Simulation summary

Formula; Symmetry; Method; Result
NbS2; P-6m2, no. 187; r2SCAN+D3(BJ); "unit cell volume 231.2 Å³; number of formula units Z 4"
ZnTiN2; P3m1, no. 156; r2SCANh; "cell volume 42.08 Å³; number of atoms in the cell 4"
Zr3Be3Si2B; Cmcm, no. 63; DFT-r2SCAN; "unit cell volume (36 atoms) 490.3 Å³; volume per atom 13.62 Å³"
marcasite-type FeSe2; Pnnm; MACE-MPA-0 (machine-learned potential); "unit cell volume (6 atoms) 98.00 Å³; volume per atom 16.33 Å³"